Calculations on C14 Be2Mo (P63/mmc, No. 194) with PBEsol with the coupling to phonons yield a γ of 3.25 mJ/(mol K²). Calculations on a neutral Si-site vacancy (V_{Si}) in Sc3Si (P42/n, No. 86) (in the silicon-rich limit) with DFT (r2SCAN) yield a defect formation energy (no ionic relaxation) of 3.25 eV. Calculations on AlTl2LiCl6 (Fm-3m, No. 225) with DFT (r2SCAN) yield a mean Bader atomic volume of lithium of 3.8 Å3, a mean Bader atomic volume of thallium of 29.6 Å3, a mean Bader atomic volume of aluminum of 4.2 Å3 and a mean Bader atomic volume of chlorine of 27.9 Å3. With DFT (r2SCAN), we obtain for ordered BaMg0.5Zn0.5 (P4/mmm, No. 123) an ε_2^inter(3 eV) of 5.8 and an ε_2^inter(5 eV) of 2.2.